Si–amorphous Ta₀.₆Al₀.₄O₂.₁ interface; DFT-r2SCAN (remark: a learned potential made the glass; this method failed its lab check); density of the dielectric 5.587 g/cm3; ε_inf (insulator) 3.299
4H-SiC–amorphous ZrO₁.₄₅N₀.₃₆ interface; DFT-r2SCAN (remark: a learned potential made the glass); density of the dielectric 5.31 g/cm3; ε_inf (insulator) 5.25
GaN–amorphous Al₀.₅Ti₀.₅O₁.₂₇N₀.₃₂ interface; DFT-r2SCAN (remark: a learned potential made the glass); density of the dielectric 3.29 g/cm3; ε_inf (insulator) 4.26
amorphous Ta0.8Y0.2O2.3 on GaN; DFT-r2SCAN (remark: a learned potential made the glass); density of the dielectric 7.007 g/cm3; ε_inf (insulator) 3.989
4H-SiC–amorphous Mg₀.₆Y₀.₄O₁.₂ interface; DFT-r2SCAN (remark: a learned potential made the glass); density of the dielectric 3.967 g/cm3; ε_inf (insulator) 3.340
InAlAs₂–amorphous Zn₀.₉Y₀.₁O₁.₀₅ interface; DFT-r2SCAN (remark: a learned potential made the glass; this method failed its lab check); density of the dielectric 5.391 g/cm3; ε_inf (insulator) 4.165
GaN–amorphous Ga₀.₉Lu₀.₁O₁.₀₉N₀.₂₇ interface; DFT-r2SCAN (remark: a learned potential made the glass); density of the dielectric 5.558 g/cm3; ε_inf (insulator) 3.836
InP–amorphous Mg₀.₈Ti₀.₂O₁.₀₃N₀.₁₁ interface; DFT-r2SCAN (remark: a learned potential made the glass; this method failed its lab check); density of the dielectric 3.097 g/cm3; ε_inf (insulator) 3.437
GaN–amorphous La₀.₆Zr₀.₄O₁.₇ interface; DFT-r2SCAN (remark: a learned potential made the glass); density of the dielectric 5.717 g/cm3; ε_inf (insulator) 4.247
4H-SiC–amorphous Sc₀.₆Mg₀.₄O₁.₁₁N₀.₁₂ interface; DFT-r2SCAN (remark: a learned potential made the glass); density of the dielectric 3.373 g/cm3; ε_inf (insulator) 3.903
amorphous Hf0.9Al0.1O1.19N0.51 on 4H-SiC; DFT-r2SCAN (remark: a learned potential made the glass); density of the dielectric 9.011 g/cm3; ε_inf (insulator) 4.977
Ga₂AsP–amorphous B₂O₃ interface; DFT-r2SCAN (remark: a learned potential made the glass; this method failed its lab check); density of the dielectric 1.553 g/cm3; ε_inf (insulator) 1.930
4H-SiC–amorphous Ho₀.₇Hf₀.₃O₁.₆₅ interface; DFT-r2SCAN (remark: a learned potential made the glass); density of the dielectric 8.696 g/cm3; ε_inf (insulator) 3.855
monolayer WSe₂–amorphous Be₀.₉Ti₀.₁O₁.₁ interface; DFT-r2SCAN (remark: a learned potential made the glass; this method failed its lab check); density of the dielectric 2.535 g/cm3; ε_inf (insulator) 2.956